Calculated properties

r2SCAN predicts that LaMg₉Pt₂ (space group I4₁/amd, tetragonal) has an interband ε2 (0.5 eV) of 122, an interband ε2 (0.75 eV) of 71, an interband ε2 (1 eV) of 48, an interband ε2 (1.25 eV) of 34, an interband ε2 (1.5 eV) of 25 and an interband ε2 (2 eV) of 14.
HSE06 gives KUOS₂ (space group P2₁/m, monoclinic) a sizes of the largest moments within atomic spheres (U) of 0.80 μB.